Computed values

According to DFT-HSE06, Ni7GeC32O32 (R3) has a calculated VBM–CBM gap of 2.24 eV.
According to DFT-r2SCAN, BeHg2SeTe2 (P3m1) (remark: doubtful: the gap is so narrow that the bands may be crossed or inverted) has a calculated VBM–CBM gap of 0.08 eV.
According to DFT-HSE06, PtAsBr (P42/mmc) has a calculated VBM–CBM gap of 0.00 eV.
According to DFT-r2SCAN, Sn2InLa (P4/mmm) has a calculated VBM–CBM gap of 0.00 eV.
According to r²SCAN+rVV10, ThNa4S4 (C2/m) has a calculated VBM–CBM gap of 2.99 eV.
At the DFT-HSE06 level, InBN2 (P3m1) shows a calculated VBM–CBM gap of 1.92 eV.
At the DD-RSH-CAM level, PbRhTiLi (F-43m) shows a calculated VBM–CBM gap of 1.26 eV.
According to DFT-HSE06, CH4I (Ama2) has a calculated VBM–CBM gap of 0.00 eV.
At the PBEsol+SOC level, RbGeSbBr6 (P312) (+1% uniaxial strain along [0001]) shows a calculated VBM–CBM gap of 2.42 eV.
According to DFT-HSE06, MnBi3Ba4O12 (Im-3m) has a calculated VBM–CBM gap of 0.00 eV.
According to DFT-HSE06, SnCu2K2Te4 (Fmm2) has a calculated VBM–CBM gap of 0.85 eV.
At the DFT-HSE06 level, MnGdRbO3 (Cmcm) shows a calculated VBM–CBM gap of 2.73 eV.
According to SCAN+rVV10, VMnZn (I4mm) has a calculated VBM–CBM gap of 0.00 eV.
At the DFT-HSE06 level, NbV5P6O24 (P1) shows a calculated VBM–CBM gap of 1.86 eV.
At the DFT-HSE06 level, Y2RhAuC (P4/mmm) shows a calculated VBM–CBM gap of 0.00 eV.
At the DFT-r2SCAN level, Al8Mn4Nb (I4/mmm) shows a calculated VBM–CBM gap of 0.00 eV.